With PBE, we obtain for orthorhombic barium indium oxide a conventional cell volume of 638.6 Å³ and a number of formula units Z of 4.